r2SCAN gives RbSrNbO$_4$ (space group P2$_1$/m, No. 11) an electron effective mass m$_e$* at 10° from c of 0.79 m_e and an electron mass transverse to that direction of 0.57 m_e. r2SCAN predicts that ScPdIn$_2$ (space group Cmcm, No. 63) has a Sc 3d partial density of states at the Fermi level per eV per Sc atom of 0.85, a Pd 4d partial density of states at the Fermi level per eV per Pd atom of 0.12, an In 5s partial density of states at the Fermi level per eV per In atom of 0.026 and an In 5p partial density of states at the Fermi level per eV per In atom of 0.25. r2SCAN gives Ba$_3$Pt$_2$Sn$_4$ (space group C2/m, No. 12) an atomic volume of 32.2 Å³/atom. r2SCAN+rVV10 gives the (001) face of VOF$_3$ (vanadium trifluoride oxide) (space group P2$_1$/c, No. 14) (terminated by F over F) a surface energy γ of 0.29 J/m2. HSE06+SOC gives the interface of Al$_{0.5}$Ga$_{0.5}$As$_{0.625}$Sb$_{0.375}$ with InP, strained to InP (001) a barrier height for electrons going from the first layer to the second layer of -0.584 eV, a barrier height for holes going from the first layer to the second layer of 0.580 eV, a calculated band gap E$_g$ of the first layer of 1.39 eV and a calculated band gap E$_g$ of the second layer of 1.38 eV. r2SCAN gives LaFe$_2$Al (space group Pmma, No. 51) a La 5d partial density of states at the Fermi level per eV per La atom of 0.63, a La 4f partial density of states at the Fermi level per eV per La atom of 0.073, a Fe 3d partial density of states at the Fermi level per eV per Fe atom of 0.52 and an Al 3p partial density of states at the Fermi level per eV per Al atom of 0.29. r2SCAN gives TaV$_3$O$_{10}$ (space group P4, No. 75) a magnetic moment of 0.00 Bohr magnetons per atom. r2SCAN+U predicts that TiV$_5$(PO$_4$)$_6$ (space group P1, No. 1) has a Ti 3d orbital occupancy per atom of 1.9, an occupied Ti 3d band center relative to the valence band maximum of -5.98 eV, a V 3d orbital occupancy per atom of 3.1, an occupied V 3d band center relative to the valence band maximum of -2.29 eV, a P 3p orbital occupancy per atom of 1.0 and an occupied P 3p band center relative to the valence band maximum of -7.20 eV. r2SCAN+SOC predicts that electrons in Cu2InAlSe2S2 (space group C2) (remark: The undoped crystal's own electrons and holes change the coefficient by 10 μV/K or more up to 10¹⁸ per cm³ at 900 K, and the second set's often at heavier doping and lower temperature too. Those values hang on the gap, and on giving electrons and holes the same relaxation time. r2SCAN usually makes a gap too narrow. HSE06 gives these bands a gap of 1.71 eV) has a maximum S²σ/τ at 300 K of 1.5 ×10¹⁰ W/(m K² s), a maximum S²σ/τ at 600 K of 4.1 ×10¹⁰ W/(m K² s) and a maximum S²σ/τ at 900 K of 8.1 ×10¹⁰ W/(m K² s). r2SCAN gives ordered Zr$_3$In$_{0.75}$Ga$_{0.25}$ (space group P4/mmm, No. 123) an elastic constant C$_{11}$ of 147 GPa, an elastic constant C$_{12}$ of 77.4 GPa, an elastic constant C$_{13}$ of 77.8 GPa, an elastic constant C$_{33}$ of 147 GPa, an elastic constant C$_{44}$ of 74.7 GPa and an elastic constant C$_{66}$ of 75.6 GPa. r2SCAN predicts that Cu$_3$Au$_8$Al$_2$ (space group Cmmm, No. 65) has a principal component of the electric field gradient at the aluminum site of 0.05 ×10²¹ V/m², a magnitude of the Al quadrupole coupling constant of 0.170 MHz and a position of the highest-frequency peak in the aluminum NQR spectrum of 0.051 MHz. r2SCAN gives Al$_2$CS (space group R$\bar{3}$m, No. 166) a magnetic moment of 0.00 Bohr magnetons per atom. PBEsol gives HfZr$_2$Ru$_4$Ge$_4$ (space group Immm, No. 71) a θ$_D$ from the mean sound velocity of 361.1 K. r2SCAN gives VNi$_6$Pt$_2$ (space group C2/m, No. 12) an elastic constant C$_{11}$ of 300 GPa, an elastic constant C$_{12}$ of 190 GPa, an elastic constant C$_{13}$ of 175 GPa, an elastic constant C$_{22}$ of 314 GPa, an elastic constant C$_{23}$ of 182 GPa and an elastic constant C$_{33}$ of 333 GPa. r2SCAN+U predicts that Co3B7O13I (space group R3c) has a magnetic moment of 0.00 Bohr magnetons per atom. r2SCAN+SOC predicts that Ca$_3$VN$_3$ (space group Cmcm, No. 63) (remark: The undoped crystal's own electrons and holes change the coefficient by 10 μV/K or more up to 10¹⁹ per cm³ at 900 K, and the second set's often at heavier doping and lower temperature too. Those values hang on the gap, and on giving electrons and holes the same relaxation time. r2SCAN usually makes a gap too narrow. HSE06 gives these bands a gap of 1.89 eV) has an intrinsic thermopower at 600 K of -23 μV/K and an intrinsic thermopower at 900 K of 19 μV/K. r2SCAN+rVV10 gives Na$_4$PbSi$_2$Te$_6$ (space group C2, No. 5) a smallest silicon–silicon separation d$_{min}$ of 2.35 Å, a distance between the nearest silicon and tellurium atoms of 2.51 Å, a distance between the nearest sodium and tellurium atoms of 3.19 Å and a distance between the nearest lead and tellurium atoms of 3.25 Å. r2SCAN and r2SCAN+rVV10 predicts that C$_5$H$_9$LuN$_2$O$_8$ (space group C222$_1$, No. 20) has a highest polar longitudinal optical phonon frequency of 3476 cm-1. r2SCAN gives the (101) surface of SmPdSn (space group Pnma) (ending in Sm over SmPdSn) a vacuum work function of 3.19 eV. r2SCAN predicts that Pd$_6$PtGe$_2$ (space group R$\bar{3}$m, No. 166) has a Pd 4d partial density of states at the Fermi level per eV per Pd atom of 0.30, a Pt 5d partial density of states at the Fermi level per eV per Pt atom of 0.57, a Ge 4s partial density of states at the Fermi level per eV per Ge atom of 0.078 and a Ge 4p partial density of states at the Fermi level per eV per Ge atom of 0.35. r2SCAN predicts that Mg4IrPtSi2 (space group P-6m2) (on the lattice of Mg4IrPtAl2) has a density of electronic states g(E) within roughly 0.2 eV on either side of the Fermi level of 0.149 states/eV per atom. r2SCAN predicts that Ba$_2$PtAu$_2$ (space group C2/m, No. 12) has a bulk resistivity times mean free path along the axis where the product is largest of 46.0 ×10⁻¹⁶ Ω m². r2SCAN predicts that a ScTi$_4$Co$_3$Pd$_{12}$(0001) slab (space group R3m, No. 160) has a surface energy γ of 1.64 J/m2. r2SCAN+rVV10 with HSE06 band edges gives Tb on Ag's site in AgMgGaSe3 (space group Cm) (in the growth that favours it most) (remark: further charges may be stable) a formation energy in the +2 charge state with the Fermi level at the valence band maximum of 0.96 eV and a formation energy in the 0 charge state with the Fermi level at the valence band maximum of 3.07 eV. PBEsol gives ordered CuAlSe$_{0.5}$Te$_{1.5}$ (space group C2, No. 5) a θ$_D$ from the mean sound velocity of 254.1 K. r2SCAN+U predicts that Na4FePtO6 (space group C2) has an average QTAIM atomic volume of Na of 7.6 Å³, an average QTAIM atomic volume of Fe of 7.8 Å³, an average QTAIM atomic volume of Pt of 12.4 Å³ and an average QTAIM atomic volume of O of 13.7 Å³. r2SCAN gives La2Co2In (space group Cmmm) an average La Bader charge of 1.30 e, an average Co Bader charge of -0.83 e and an average In Bader charge of -0.94 e. r2SCAN+SOC gives electrons in black P (space group Cmce) (remark: The undoped crystal's own electrons and holes change the coefficient by 10 μV/K or more up to 10¹⁹ per cm³ at 300 K, up to 10¹⁹ at 600 K and up to 10²⁰ at 900 K, and the second set's often at heavier doping and lower temperature too. Those values hang on the gap, and on giving electrons and holes the same relaxation time. r2SCAN can close a real gap. HSE06 gives these bands a gap of 0.41 eV) a maximum S²σ/τ at 300 K of 13 ×10¹⁰ W/(m K² s), a maximum S²σ/τ at 600 K of 40 ×10¹⁰ W/(m K² s) and a maximum S²σ/τ at 900 K of 72 ×10¹⁰ W/(m K² s). r2SCAN+rVV10 predicts that C$_{14}$H$_{15}$O$_{22}$S$_4$Sc$_3$ (space group P$\bar{1}$, No. 2) has an atomic volume of 10.5 Å³/atom. r2SCAN+rVV10 predicts that SbInSeTe$_2$ (space group R3m, No. 160) (remark: doubtful) has a CBM effective mass of 0.22 m_e. r2SCAN predicts that HfZrCo (space group Ima2, No. 46) has a magnitude of the Zr quadrupole coupling constant of 37.9 MHz, a position of the highest-frequency peak in the zirconium NQR spectrum of 10.6 MHz, a principal component of the electric field gradient at the cobalt site of -2.21 ×10²¹ V/m², an electric field gradient asymmetry η at the cobalt nucleus of 0.08, a magnitude of the Co quadrupole coupling constant of 22.4 MHz and a position of the highest-frequency peak in the cobalt NQR spectrum of 4.81 MHz. r2SCAN predicts that Y$_2$CoPt$_3$Si$_4$ (space group P$\bar{4}$m2, No. 115) has an Y 4d partial density of states at the Fermi level per eV per Y atom of 0.60, a Co 3d partial density of states at the Fermi level per eV per Co atom of 0.59, a Pt 5d partial density of states at the Fermi level per eV per Pt atom of 0.17 and a Si 3p partial density of states at the Fermi level per eV per Si atom of 0.27.